r2SCAN gives orthorhombic KTeF₅ (Pbcm, No. 57) a cell volume V of 485.0 Å³ and a number of formula units Z of 4.

PET-OMAD-S (machine-learned potential) predicts that orthorhombic NbVMo₂ (Imm2, No. 44) has a cell volume V (8 atoms) of 122.0 Å³ and a volume per atom of 15.25 Å³.

r2SCAN+SOC gives tetragonal La₂Ru₂SnSi (P4mm, No. 99) a cell volume V of 140.0 Å³ and a number of formula units Z of 1.

LDA gives cubic perovskite AgTaO₃ a cell volume V of 59.59 Å³ and a number of atoms in the cell of 5.

r2SCAN+D4 gives monoclinic C₆H₈P₂O₄S (P2₁/m, No. 11) a cell volume V of 540.9 Å³ and a number of atoms in the cell of 42.

MACE-MPA-0 (machine-learned potential) predicts that RhAl3 (P4/mmm) has a cell volume V (Z = 1) of 60.82 Å³ and a volume per atom of 15.20 Å³.

r2SCAN gives Tl3Mg2PaS6 (C2/m) a cell volume V of 582.2 Å³ and a number of formula units Z of 2.

SevenNet-l3i5+D3(BJ) (machine-learned potential) gives tetragonal PbSnO₂ (P4mm, No. 99) a cell volume V (Z = 1) of 74.18 Å³.

r2SCAN predicts that monoclinic WNiRu (P2₁/m, No. 11) has a cell volume V (Z = 4) of 159.2 Å³.

MACE-MPA-0 (machine-learned potential) gives tetragonal TiTaWCo₉ (P4mm, No. 99) a cell volume V of 142.7 Å³ and a number of atoms in the cell of 12.

r2SCAN predicts that monoclinic CsBiO₂ (C2/c, No. 15) has a cell volume V of 393.0 Å³ and a number of atoms in the cell of 16.

LDA gives monoclinic InGaAs₂ (Cm, No. 8) a cell volume V (8 atoms) of 199.4 Å³ and a volume per atom of 24.92 Å³.